Computed values

r²SCAN+rVV10 with HSE06 band edges gives the Ca3Ti2O7(100)/SrBi2Ta2O9(100) interface a hole barrier from Ca3Ti2O7 into SrBi2Ta2O9 of -0.0657 eV and an electron barrier from SrBi2Ta2O9 into Ca3Ti2O7 of 0.231 eV.

r²SCAN+rVV10 with HSE06 band edges gives F-43m GaP(100) on Cm InGa3N4(010) [wurtzite (11-20)] a hole barrier from GaP into InGa3N4 of 0.60 eV and an electron barrier from InGa3N4 into GaP of 0.63 eV.

r²SCAN+rVV10 with HSE06 band edges predicts that the CsS(010)/MgH2(101) interface, coincidence cell 2 has a hole barrier from CsS into MgH2 of 1.45 eV and an electron barrier from MgH2 into CsS of -0.723 eV.

r²SCAN+rVV10 with HSE06 band edges gives I-43d Sc4C3(100) on P-421m AgYTe2(001) a hole barrier from Sc4C3 into AgYTe2 of 1.11 eV and an electron barrier from AgYTe2 into Sc4C3 of 0.64 eV.